PET-OMAD-S (machine-learned potential) predicts that cubic TiOsTe (space group F-43m) has a lowest zone-center optical phonon frequency (negative if imaginary) of 170.4 1/cm, an average linear thermal expansion coefficient at 300 K of 3.355 ×10⁻⁶ K⁻¹, a Grüneisen constant γ at 300 K of 0.827, a CP(T = 300 K) of 70.89 J/(mol K) and a 298.15 K entropy of 103.56 J/(mol K).

DFT-PBEsol predicts that orthorhombic AlBiO₄ (space group Cmmm) has a lowest zone-center optical phonon frequency (negative if imaginary) of 103.8 1/cm, an average linear thermal expansion coefficient at 300 K of 4.996 ×10⁻⁶ K⁻¹, a Grüneisen constant γ at 300 K of 0.976, a CP(T = 300 K) of 112.68 J/(mol K) and a 298.15 K entropy of 107.64 J/(mol K).

PET-OMAD-S (machine-learned potential) gives tetragonal Ga₂AlBAs₄ (space group P-42m) a lowest zone-center optical phonon frequency (negative if imaginary) of 70.26 1/cm, an average linear thermal expansion coefficient at 300 K of 6.226 ×10⁻⁶ K⁻¹, a Grüneisen constant γ at 300 K of 0.778, a CP(T = 300 K) of 177.04 J/(mol K) and a 298.15 K entropy of 230.96 J/(mol K).

DFT-PBEsol predicts that cubic MgRh₂Al (space group Fm-3m) has a lowest zone-center optical phonon frequency (negative if imaginary) of 194.9 1/cm, an average linear thermal expansion coefficient at 300 K of 9.278 ×10⁻⁶ K⁻¹, a Grüneisen constant γ at 300 K of 1.763, a CP(T = 300 K) of 91.28 J/(mol K) and a 298.15 K entropy of 103.76 J/(mol K).